{"formula": "Ba6S5F", "sg": "C2/m", "xc": "r²SCAN+rVV10", "ħω_p (intraband, unscreened) [eV]": 2.43, "unscreened plasma energy (minimum over polarisation directions) [eV]": 2.31, "lowest plasmon excitation energy [eV]": 1.22, "interband absorption edge [eV]": 3.37, "spectral width of the transmission window above the plasmon [eV]": 2.15, "solar absorptance αs (opaque) [%]": 76}
{"formula": "BiHfSe", "sg": "C2/m", "xc": "r²SCAN+rVV10", "ħω_p (intraband, unscreened) [eV]": 3.76, "unscreened plasma energy (minimum over polarisation directions) [eV]": 1.89, "lowest plasmon excitation energy [eV]": 18.18, "plasmonic quality factor −ε1/ε2 at 633 nm": 0.07, "solar absorptance αs (opaque) [%]": 47, "T_vis of a 10 nm film [%]": 34}